Calculated properties

Ag₂Au₄Sn in Cmmm / r²SCAN / energy above hull: 112 meV/atom / cohesive energy: 3.22 eV/atom / states at Fermi level: 0.37 per eV per atom / unenhanced Sommerfeld coefficient: 6.09 mJ/(mol K²) / density: 13.32 g/cm³ / formation energy with spin-orbit coupling: 0.034 eV/atom
MnSi in Pm-3m / LDA / mean linear thermal expansion coefficient at 300 K: 10.06 10⁻⁶/K / mean Grüneisen parameter at 300 K: 2.225 / heat capacity at constant pressure at 300 K: 45.12 J/(mol K) / entropy at 298.15 K: 44.58 J/(mol K) [experimental value: MnSi (P213): heat capacity 45.93 J/(mol K) (298.15 K), standard entropy 46.5 J/(mol K) (298 K)]
Ba₂MgAsP in Cmc2₁ / r2SCAN+rVV10 / isochoric heat capacity (50 K): 47.0 J/(mol K) / isochoric heat capacity (100 K): 86.5 J/(mol K) / isochoric heat capacity (200 K): 112.0 J/(mol K) / isochoric heat capacity (298 K): 118.5 J/(mol K) / isochoric heat capacity (600 K): 123.0 J/(mol K) / isochoric heat capacity (1000 K): 124.0 J/(mol K)
Ir₂NbAl in P4/mmm / r²SCAN / energy above hull: 0.0 meV/atom / cohesive energy: 6.94 eV/atom / states at Fermi level: 0.42 per eV per atom / unenhanced Sommerfeld coefficient: 3.96 mJ/(mol K²) / density: 14.3 g/cm³ / formation energy with spin-orbit coupling: -0.856 eV/atom
Sr2RhSn2 in C2/m / r²SCAN / energy above hull: 37 meV/atom / cohesive energy: 3.81 eV/atom / states at Fermi level: 0.51 per eV per atom / unenhanced Sommerfeld coefficient: 6.05 mJ/(mol K²) / density: 5.96 g/cm³ / formation energy with spin-orbit coupling: -0.702 eV/atom
Mn₂MoAl in Fm-3m / r²SCAN / energy above hull: 73 meV/atom / cohesive energy: 4.06 eV/atom / states at Fermi level: 0.41 per eV per atom / unenhanced Sommerfeld coefficient: 3.84 mJ/(mol K²) / density: 6.68 g/cm³
MgTiO₃ in C2/m / r²SCAN / lowest optical phonon at the zone centre (negative if imaginary): 112.8 cm⁻¹ / mean linear thermal expansion coefficient at 300 K: 6.443 10⁻⁶/K / mean Grüneisen parameter at 300 K: 0.920 / heat capacity at constant pressure at 300 K: 91.40 J/(mol K) / entropy at 298.15 K: 82.15 J/(mol K) [experimental value: MgTiO3 (R-3): linear thermal expansion coefficient 9.2 10⁻⁶/K (313 to 673 K, commercial dielectric ceramic grade), heat capacity 91.9 J/(mol K) (298 K), standard entropy 74.56 J/(mol K) (298.15 K, low-temperature calorimetry)]
HfNi6Ge6 in P6/mmm, -0.75% biaxial strain in the (0001) plane / PBEsol+DMFT / electronic heat capacity coefficient γ: 23.56 mJ/(mol K²)